{"compound": "Pd8BiP2", "space_group": "No. 12", "method": "DFT (r2SCAN)", "reflectance (450 nm) [%]": 45, "reflectance (550 nm) [%]": 53, "reflectance (633 nm) [%]": 53, "reflectance (650 nm) [%]": 54}